ScMgCu10 (space group Pmmm) by r2SCAN -> L* value 84, CIE a* 1, CIELAB b* 4, C* 4
PbPd2O4 (space group I41/a) by r2SCAN -> L* value 72, CIE a* -7, CIELAB b* 17, C* 18
V3Ru7 (space group Immm) by r2SCAN -> L* value 87, CIE a* 0.00, CIELAB b* -1, C* 1
ZrTiPt6 (space group P63/mmc) by r2SCAN -> L* value 82, CIE a* -1, CIELAB b* -2, C* 2